DFT results

formula & space group & functional & result \\
\hline
Ti₃CoIr₂Al₆ & Cmmm & HISS & volume of the unit cell (24 atoms) 344.1 Å³ \\
A15 V₃Au & - & DFT-r2SCAN & volume of the unit cell 113.7 Å³; number of atoms in the cell 8 \\
vacancy-ordered double perovskite Cs2TeBr6 & Fm-3m & DFT-HSE06 & volume of the unit cell (Z = 4) 1444 Å³ \\
Ta3NbMo2 & P4/mmm & DFT-r2SCAN & volume of the unit cell 102.6 Å³; number of formula units Z 1; volume per atom 17.10 Å³ \\
MgSi₄ & I4/m & MACE-MPA-0 (machine-learned potential) & volume of the unit cell (10 atoms) 157.6 Å³ \\
TmZn & Pm-3m & PBEsol, at 300 K with vibrations, on the crystal relaxed again in that & volume of the unit cell 41.86 Å³; number of formula units Z 1 \\
2H-tantalum disulfide & - & DFT (LDA) & volume of the unit cell (Z = 2) 109.5 Å³ \\
LaScC₂ & P4₂/mmc & r2SCAN+rVV10 & volume of the unit cell (Z = 2) 137.4 Å³ \\
TaIrCoCu & F4̄3m & vdW-DF-cx & volume of the unit cell 215.3 Å³; number of formula units Z 4 \\
Cd₄Sn₂S₃Se₃ & Cm & DFT-PBEsol & volume of the unit cell (24 atoms) 533.5 Å³ \\
Hf₂InN & P6₃/mmc & optB88-vdW & volume of the unit cell 135.4 Å³; number of formula units Z 2 \\
NaLiTaVO₆ & R3 & PET-OMAD-S+D3(BJ) (machine-learned potential) & volume of the unit cell (hexagonal axes, Z = 3) 310.4 Å³ \\